DFT results

* BaLa2Mn3O9 [P-3c1]: r2SCAN+U magnetic moment 11.00 μB per formula unit
* orthorhombic Ni₂Pt₇ [Fmmm, no. 69]: r²SCAN (remark: another spin order may be lower) total magnetic moment 3.94 μB/formula unit
* monoclinic Li₃MoO₄(OH) [Cc, no. 9]: r2SCAN+rVV10 magnetic moment 0.00 μB/formula unit
* orthorhombic ZnSc₂S₄ [Imma, no. 74]: r²SCAN magnetic moment per formula unit 0.00 μB
* monoclinic Cu₂MgSiSeS₃ [Cm, no. 8]: r2SCAN+rVV10 magnetic moment per formula unit 0.00 μB
* cubic FePd [Pm3̄m, no. 221]: GGA-PBE (remark: not the ground state) total magnetic moment per formula unit 3.40 μB
* orthorhombic MoFeGe [Pnma, no. 62]: GGA-PBE magnetic moment per formula unit 0.00 μB
* Mn3AlC [Pnma]: r²SCAN total magnetic moment 8.09 μB per formula unit